YSc$_2$GaO [No. 123] was studied in r2SCAN, where its conventional cell volume (Z = 1) equals 89.15 Å³ and its volume per atom equals 17.83 Å³. Na$_4$Pt$_4$Cu$_3$Ag [No. 12] was studied in r2SCAN, where its cell volume (24 atoms) equals 405.8 Å³. Within r2SCAN, CrCoAs [No. 189] is found to have a conventional cell volume of 119.7 Å³, a number of formula units Z of 3 and a volume per atom of 13.30 Å³. Within r²SCAN+rVV10, WOBr4 [I4] is found to have a conventional cell volume (Z = 2) of 313.9 Å³. antifluorite Mg$_2$C was studied in PBEsol, where its unit cell volume equals 159.4 Å³, its number of formula units Z equals 4 and its volume per atom equals 13.28 Å³. IrPtP [No. 216] was studied in PBEsol, where its volume of the unit cell (12 atoms) equals 175.4 Å³. Bi$_3$SbS$_6$ [No. 166] was studied in r²SCAN+rVV10, where its unit cell volume (hexagonal axes, Z = 6) equals 1545 Å³ and its volume per atom equals 25.75 Å³. Within r2SCAN, orthorhombic PdSe$_2$ is found to have a unit cell volume of 277.3 Å³ and a number of atoms in the cell of 12.